Calculated properties

Formula & Symmetry & Functional & Remark & Result \\
\hline
Tl2InI3 & Cmmm & r2SCAN+rVV10 & - & net magnetisation 0.00 μB per formula unit \\
dolomite-type BaTiB₂O₆ & - & PBE & - & magnetic moment 0.00 μB/formula unit \\
tetragonal cesium manganese chromium telluride CsMnCrTe₂ & I-4m2, No. 119 & r2SCAN+rVV10 & - & total magnetic moment 0.00 μB/formula unit \\
orthorhombic rubidium dysprosium magnesium selenide RbDyMgSe₃ & Cmcm, No. 63 & r2SCAN+rVV10 & 4f moments left out & net moment 0.00 μB/formula unit \\
K2CoS2 & Ibam & r2SCAN+rVV10 & - & magnetic moment 0.00 μB per formula unit \\
cubic perovskite FeLaO₃ & - & r2SCAN & another spin order may be lower & net moment m per formula unit 4.08 μB \\
rhombohedral lead scandium ruthenium oxide PbSc₂RuO₆ & R3, No. 146 & LDA & another spin order may be lower & net magnetic moment 2.02 μB per formula unit \\
tetragonal thorium zirconium niobium antimonide Th₂ZrNbSb₂ & P-4m2, No. 115 & r2SCAN & - & magnetic moment 0.00 μB per formula unit \\
trigonal Y-Au-Zn compound YAu₃Zn₂ & P-3m1, No. 164 & r2SCAN & - & total magnetic moment 0.00 μB per formula unit \\
orthorhombic Os₂ThSiC & Cmcm, No. 63 & SCAN & - & magnetic moment 0.00 μB/formula unit \\
V4Mn3C2 & I4/mmm & r2SCAN & - & magnetic moment per formula unit 4.02 μB \\
monoclinic Sc₈GeTe₃ & Pm, No. 6 & r2SCAN & - & net moment m per formula unit 0.00 μB \\
tetragonal copper cobalt bromide Cu₂CoBr₄ & I-42m, No. 121 & r2SCAN+U+rVV10 & - & net moment m per formula unit 0.00 μB \\
orthorhombic Sr-Ni-Bi compound SrNi₁₀Bi₆ & Pnma, No. 62 & r2SCAN & - & net moment per formula unit 0.00 μB \\
CaNiGe & P4/nmm & r2SCAN & - & net moment per formula unit 0.00 μB \\
orthorhombic GdTeS & Cmce, No. 64 & PBE & - & net magnetic moment 0.00 μB/formula unit \\